Computed values

We ran r²SCAN on Ba4CaF10 (space group I4/m) and found that its valence-band separation Ev1 − Ev2 is 0.00 eV.
We ran r2SCAN+rVV10 on NaFr3Br4 (space group Cmmm) and found that its valence-band separation Ev1 − Ev2 is 0.00 eV.
We ran r2SCAN+rVV10 on AuK3I2 (space group Immm) and found that its valence-band separation Ev1 − Ev2 is 0.52 eV.
We ran r2SCAN+rVV10 on ZrBeBa2S5 (space group Cmc21) and found that its valence-band separation Ev1 − Ev2 is 0.00 eV.
When ZrAgKSe3 (space group Cmcm) is calculated with r2SCAN+rVV10, the valence-band separation Ev1 − Ev2 is 0.29 eV.
We ran r²SCAN on Sr6Pd5O15 (space group C2) and found that its valence-band separation Ev1 − Ev2 is 0.21 eV.
When Ca2MoO5 (space group C2) is calculated with r²SCAN, the valence-band separation Ev1 − Ev2 is 0.38 eV.
We ran r2SCAN+rVV10 on In2ZnPo4 (space group I-4) and found that its valence-band separation Ev1 − Ev2 is 0.00 eV.
We ran r²SCAN on NpTmSrO6 (space group P-31c) and found that its valence-band separation Ev1 − Ev2 is 0.00 eV.
When K2LaYTe4 (space group P2/m) is calculated with r2SCAN+rVV10, the valence-band separation Ev1 − Ev2 is 0.00 eV.
We ran r²SCAN on Er2Mo3O10(SeO3)2·H2O (space group P21/m) and found that its valence-band separation Ev1 − Ev2 is 0.16 eV.
We ran r2SCAN+rVV10 on SnZnK2Br6 (space group R3) and found that its valence-band separation Ev1 − Ev2 is 1.11 eV.
We ran r²SCAN on RbSi (space group P-43n) and found that its valence-band separation Ev1 − Ev2 is 0.00 eV.
When Li2In2Te3Se (space group C2) is calculated with r2SCAN+rVV10, the valence-band separation Ev1 − Ev2 is 0.13 eV.
When MgYbH4 (space group Cmc21) is calculated with r²SCAN, the valence-band separation Ev1 − Ev2 is 0.02 eV.
When NdSeO3Cl (space group Pnma) is calculated with r²SCAN, the valence-band separation Ev1 − Ev2 is 0.00 eV.